{"compound": "NpP", "space_group": "P63/mmc", "method": "PET-OMat-S (machine-learned potential)", "remark": "doubtful: it relaxed to a cell whose proportions differ from the given one's by over 8%", "volume [Å³ per atom]": 22.7}
{"compound": "KTb2AgSe4", "space_group": "Cmcm", "method": "r2SCAN+rVV10", "remark": "4f moments left out", "net moment [μB per atom]": 0.00}
{"compound": "P42/mnm MoO2(100) on I-42d CuGaSe2(103)", "method": "r2SCAN+rVV10", "remark": "this method failed a lab check: work of separation", "work of separation [J/m²]": 0.93}
{"compound": "Al2Sr3Zn9", "space_group": "Immm", "method": "r²SCAN", "bulk modulus [GPa]": 41}
{"compound": "P2PdW", "space_group": "P63/mmc", "system": "substitutional Se on the P site (SeP), 1 in 16", "method": "r²SCAN", "lattice constant a [Å]": 3.414, "lattice constant c [Å]": 12.11, "mean distance from the doped site to its 6 nearest neighbours [Å]": 2.659, "change in volume per atom [%]": 1.100}
{"compound": "Ga7IrPt8Sn8", "space_group": "F-43m", "method": "r²SCAN", "volume [Å³ per atom]": 19.9}
{"compound": "ZnP2", "space_group": "Pna21", "method": "HSEsol+SOC", "lowest optical phonon at the zone centre (negative if imaginary) [cm⁻¹]": 87.69}
{"compound": "Cs3PuS8Tm3", "space_group": "R-3m", "method": "r2SCAN+rVV10", "net moment without 4f moments [μB per formula unit]": 4, "magnetisation without 4f moments [T]": 0.11}
{"compound": "Co6LaSn4", "space_group": "P-6m2", "method": "r²SCAN", "states at the Fermi level per eV per atom of its element (La 5d)": 0.36, "states at the Fermi level per eV per atom of its element (La 4f)": 0.061, "states at the Fermi level per eV per atom of its element (Co 3d)": 0.38, "states at the Fermi level per eV per atom of its element (Sn 5s)": 0.020, "states at the Fermi level per eV per atom of its element (Sn 5p)": 0.21}
{"compound": "monoclinic HfO2", "space_group": "P21/c", "system": "Ba on Hf's site next to La on Hf's site", "method": "HSE06", "binding energy (positive if they attract) (Fermi level at mid-gap) [eV]": -0.11, "binding energy (positive if they attract) (Fermi level at the conduction band's bottom) [eV]": -0.11}
{"compound": "Al4Ir3Mn", "space_group": "Pmmm", "system": "(001) face, outermost layer IrAl, subsurface IrAl and MnAl", "method": "r²SCAN", "work function [eV]": 5.13}
{"compound": "Ti4AlGe", "space_group": "I422", "method": "r2SCAN+SOC", "volume [Å³ per atom]": 16.5}